Simulation summary

Within r²SCAN, Ga₄P₃Bi (space group I4̄2m, No. 121) is found to have a volume of the unit cell (16 atoms) of 362.5 Å³ and a volume per atom of 22.65 Å³.

KMgRhH₆ (space group F4̄3m, No. 216) was studied in MACE-MPA-0 (machine-learned potential), where its volume of the conventional unit cell equals 382.9 Å³ and its number of formula units Z equals 4.

Cs₃TlZn₂Br₈ (space group P3̄m1, No. 164) was studied in r2SCAN+rVV10, where its unit cell volume (Z = 1) equals 530.9 Å³.

Hf₂Se₃Te (space group Cm, No. 8) was studied in PBE+D3(BJ), where its volume of the unit cell equals 305.9 Å³ and its number of formula units Z equals 2.

Within LDA, LuH₂O₂Cl (space group P2₁/m, No. 11) is found to have a cell volume V of 128.0 Å³ and a number of atoms in the cell of 12.

Zr2Co2Ag (space group P4/mbm) was studied in r²SCAN, where its cell volume (Z = 2) equals 161.7 Å³ and its volume per atom equals 16.17 Å³.

BaNi₃V₂O₈(OH)₂ (space group R3̄m, No. 166) was studied in r2SCAN+U, where its volume of the conventional unit cell (hexagonal axes, 54 atoms) equals 625.9 Å³.

Within r²SCAN, HfAlB4 (space group P6/mmm) is found to have a unit cell volume (Z = 1) of 55.20 Å³ and a volume per atom of 9.200 Å³.

EuMgH₄ (space group Cmc2₁, No. 36) was studied in r²SCAN, where its volume of the unit cell (Z = 4) equals 280.6 Å³.

Within HSE12, VMo₂N₃ (space group R32, No. 155) is found to have a cell volume V (hexagonal axes, Z = 3) of 167.3 Å³.

Be2(BO3)F (space group R32) was studied in r²SCAN, where its volume of the conventional unit cell (hexagonal axes, 21 atoms) equals 212.7 Å³.

Within PBEsol, Ti₃NbIr₄Co₄ (space group Imm2, No. 44) is found to have a cell volume V (Z = 2) of 312.7 Å³.

Within vdW-DF3-opt2, Sn3Sb2Te2 (space group R-3m) is found to have a unit cell volume (hexagonal axes) of 632.3 Å³ and a number of formula units Z of 3.

RbNa₂Sc₃Se₆ (space group Cm, No. 8) was studied in PBEsol, where its unit cell volume (24 atoms) equals 585.1 Å³.

m-HfO₂ was studied in PBE, where its volume of the unit cell (Z = 4) equals 141.7 Å³ and its volume per atom equals 11.81 Å³.

Within PBEsol, PdNi5 (space group P-62m) is found to have a cell volume of 67.18 Å³, a number of atoms in the cell of 6 and a volume per atom of 11.20 Å³.

Within r²SCAN, Nb₂WMoO₈ (space group Cmmm, No. 65) is found to have a unit cell volume of 277.9 Å³ and a number of formula units Z of 2.

UPdIn (space group P6̄2m, No. 189) was studied in PBEsol, where its volume of the unit cell equals 187.6 Å³, its number of formula units Z equals 3 and its volume per atom equals 20.85 Å³.

Sc₂Pd₂Ge₃ (space group Cmcm, No. 63) was studied in PET-OMat-S (machine-learned potential), where its unit cell volume equals 502.7 Å³ and its number of formula units Z equals 4.

Within r²SCAN, Ca₂FeIr₄Ge₃ (space group P4̄m2, No. 115) is found to have a unit-cell volume of 177.3 Å³ and a number of formula units Z of 1.

Y₂AgF₈ (space group C2/m, No. 12) was studied in PET-MAD-S 1.6 (machine-learned potential), where its unit cell volume (Z = 2) equals 319.9 Å³.

Within LDA, Ba2PbSb2 (space group Cmc21) is found to have a unit-cell volume of 736.4 Å³, a number of formula units Z of 4 and a volume per atom of 36.82 Å³.

Within PBEsol, CuPS (space group Pnma) is found to have a unit-cell volume (12 atoms) of 203.1 Å³.

Within rigid-ion Morse (force field), Sr₂ZrSnO₆ (space group C2/m, No. 12) is found to have a cell volume (20 atoms) of 274.9 Å³ and a volume per atom of 13.74 Å³.

LaNi2Si (space group R-3m) was studied in PBEsol, where its unit cell volume (hexagonal axes) equals 203.2 Å³ and its number of atoms in the cell equals 12.

Within r2SCAN+U, VO₂ (space group Cc, No. 9) is found to have a unit cell volume (Z = 12) of 408.2 Å³ and a volume per atom of 11.34 Å³.

Within PBE, rock-salt NaCl (space group Fm3̄m, No. 225) is found to have a unit cell volume of 185.0 Å³ and a number of atoms in the cell of 8.

Within PBE, Ce2OsIr3Si4 (space group P-4m2) is found to have a conventional cell volume of 171.6 Å³, a number of formula units Z of 1 and a volume per atom of 17.16 Å³.

SnPbGe₂Se₂S₂ (space group P1, No. 1) was studied in PBEsol, where its cell volume V equals 190.3 Å³, its number of atoms in the cell equals 8 and its volume per atom equals 23.79 Å³.

Within PET-OMat-S (machine-learned potential), InGa3 (space group I4/mmm) is found to have a cell volume of 171.9 Å³ and a number of formula units Z of 2.

Within r²SCAN, BaHfWO₆ (space group P1̄, No. 2) is found to have a cell volume of 1080 Å³ and a number of formula units Z of 8.

rock-salt PbSe (space group Fm-3m) was studied in PET-MAD-S 1.6 (machine-learned potential), where its unit cell volume (Z = 4) equals 236.8 Å³.